DFT results

formula, symmetry, theory, remark, result
nickel manganese oxide (Ni₂MnO₄), No. 65, r2SCAN+U, -, cell volume 142.5 Å³; number of atoms in the cell 14; volume per atom 10.18 Å³
WSiAs, P4/nmm, DFT-PBEsol, -, unit-cell volume (6 atoms) 91.31 Å³
hexagonal tungsten trioxide, No. 191, DFT-PBEsol, -, volume of the unit cell 179.7 Å³; number of formula units Z 3
NdZnGa3, I-4m2, DFT-r2SCAN, -, conventional cell volume (Z = 2) 191.2 Å³
intermetallic Sn₂Al₅, No. 139, DFT-PBE, -, unit-cell volume 285.5 Å³; number of formula units Z 2; volume per atom 20.39 Å³
ordered AuCd₀.₅Zn₀.₅, No. 123, DFT-r2SCAN, -, unit-cell volume (4 atoms) 69.00 Å³
intermetallic GaSnBi, No. 8, SevenNet-l3i5 (machine-learned potential), doubtful: it relaxed to a cell whose proportions differ from the given one's by over 8%, volume of the unit cell (6 atoms) 161.1 Å³; volume per atom 26.84 Å³
intermetallic Rh₃In₂Sn₂, No. 12, DFT-r2SCAN, -, unit cell volume (Z = 2) 279.7 Å³; volume per atom 19.98 Å³
intermetallic HfFe₄Zn₈, No. 139, DFT-r2SCAN, -, unit cell volume (Z = 2) 364.0 Å³; volume per atom 14.00 Å³
intermetallic TaCu₂, No. 139, vdW-DF-C09, -, unit cell volume (Z = 2) 81.03 Å³
Ni₄GeSi, No. 187, DFT-PBEsol, -, volume of the unit cell 66.21 Å³; number of formula units Z 1
intermetallic LiSc₃Al₂, No. 164, DFT-PBE, -, cell volume V 119.3 Å³; number of formula units Z 1
sodium strontium nickel nitride (NaSrNi₂N₂), No. 47, r2SCAN+rVV10, -, cell volume V 94.38 Å³; number of atoms in the cell 6
ZrMoI₂Cl₅, No. 7, r2SCAN+U, -, conventional cell volume (18 atoms) 641.9 Å³
Ba₂Zn₃As₂O₂, No. 139, DFT-PBEsol, -, cell volume (Z = 2) 334.1 Å³; volume per atom 18.56 Å³
Sn₃SeTe₂, No. 12, DFT-r2SCAN, -, conventional cell volume 734.0 Å³; number of formula units Z 4
HgZn3S3Se, P3m1, optB88-vdW+U, -, volume of the conventional unit cell (8 atoms) 174.7 Å³
yttrium(III) selenide (Y₂Se₃), No. 167, PET-MAD-S 1.6 (machine-learned potential), -, conventional cell volume (hexagonal axes) 868.7 Å³; number of formula units Z 6
Tl5Fe3O7, P1, DFT-r2SCAN, -, conventional cell volume (Z = 1) 298.9 Å³
ordered Mg₀.₇₅Zn₀.₂₅Te, No. 166, DFT-HSE06, -, cell volume V (hexagonal axes) 610.3 Å³; number of atoms in the cell 24
scandium aluminum germanide (ScAlGe), No. 12, DFT-PBEsol, -, cell volume V (12 atoms) 212.7 Å³; volume per atom 17.72 Å³
chromium molybdenum oxide (CrMo₂O₆), No. 136, r2SCAN+U, -, conventional cell volume (18 atoms) 196.2 Å³
LiBe₂SiGe, No. 129, DFT-PBE, -, volume of the conventional unit cell (Z = 2) 142.8 Å³; volume per atom 14.28 Å³
In2NpO6, P42/mnm, r2SCAN+U, -, unit cell volume 241.0 Å³; number of formula units Z 2